Computed values

Formula & Symmetry & System & Method & Remark & Result \\
\hline
orthorhombic O2Sn & Pbcn & - & G₀W₀@r²SCAN, with spin-orbit coupling where it matters, at 300 K & - & G0W0 hole density-of-states effective mass 5.23 m0 \\
Fr2RbCeCl6 & Fm-3m & - & r²SCAN+U & - & Vzz at the Fr nucleus 0.00 ×10²¹ V/m²; Vzz at the Rb nucleus 0.00 ×10²¹ V/m²; Vzz at the Ce nucleus 0.00 ×10²¹ V/m²; Vzz at the Cl nucleus 0.97 ×10²¹ V/m²; η of the EFG at Cl 0.00; magnitude of CQ(Cl) 1.93 MHz \\
(100)-oriented orthorhombic Hg2S3Zn surface & Cmc21 & HgS termination above ZnS, from the bulk band edges & DFT-r2SCAN & - & surface electron affinity χ 5.24 eV \\
trigonal Au2Ca3Sb4Zn2 & P-3m1 & ε_biax = -1.2% in the (0001) plane & DFT-r2SCAN & - & DOS within ~0.4 eV of EF 0.143 states/eV per atom; strain energy Es 3.846 meV/atom; average in-plane stress (tensile positive) -1.958 GPa \\
monoclinic AgP3S6 & P2/c & - & r²SCAN+rVV10 & - & minimum P–S interatomic distance 1.98 angstrom; minimum Ag–S interatomic distance 2.60 angstrom \\
BaMgF4 & Cmc21 & S on F's site, site 4a at 0 0.08 0.55 & DFT-HSE06 & further charges may be stable & (+3/+1) thermodynamic transition level above the valence band edge 2.82 eV; (+3/+1) thermodynamic transition level below the conduction band edge 6.49 eV; (+1/0) thermodynamic transition level above the valence band edge 3.22 eV; (+1/0) thermodynamic transition level below the conduction band edge 6.10 eV; (0/-1) thermodynamic transition level above the valence band edge 4.49 eV; (0/-1) thermodynamic transition level below the conduction band edge 4.82 eV \\
hexagonal GeMnRh & P63/mmc & - & r²SCAN+SOC & - & orbital moment per Rh atom (M ∥ c) 0.002 Bohr magnetons; orbital magnetic moment of rhodium with spins along the a axis 0.005 Bohr magnetons \\
Ca2MgAsP & Cmc21 & - & DFT-r2SCAN & - & m*_DOS (electrons) 0.54 m0; conduction band effective density of states Nc at 300 K 1e+19 cm⁻³; splitting between the lowest and second-lowest conduction bands 1.01 eV; hole effective mass mp* 0.81 m0; density-of-states mass md* for holes 1.2 m0; effective density of states in the valence band at 300 K 3.1e+19 cm⁻³ \\
Ba2Pd(PO4)2 & C2/m & - & DFT-r2SCAN & - & Vzz at the Ba nucleus -5.33 ×10²¹ V/m²; η of the EFG at Ba 0.87; magnitude of CQ(Ba) 30.4 MHz; max. NQR freq. (Ba) 17.0 MHz; Vzz at the P nucleus -2.19 ×10²¹ V/m²; η of the EFG at P 0.81 \\
tetragonal Ge2Sb2TiZr & P4mm & - & DFT-r2SCAN & - & 11 component of the elastic stiffness tensor in Voigt notation 196 GPa; 12 component of the elastic stiffness tensor in Voigt notation 64.5 GPa; 13 component of the elastic stiffness tensor in Voigt notation 53.7 GPa; 33 component of the elastic stiffness tensor in Voigt notation 217 GPa; 44 component of the elastic stiffness tensor in Voigt notation 81.7 GPa; 66 component of the elastic stiffness tensor in Voigt notation 106 GPa \\
Al2Si7C7N2 & Pmn21 & - & DFT-r2SCAN & - & net magnetic moment μ 0.00 Bohr magnetons per atom \\
cubic Al2Pd & Fm-3m & - & DFT-PBEsol & - & elastic stiffness coefficient c44 40.43 GPa; isotropic Poisson ratio (VRH) 0.361; longitudinal sound speed in the polycrystalline material 5.684 km/s; S-wave velocity of the polycrystalline material 2.652 km/s; elastic Debye temperature θD 345.2 K \\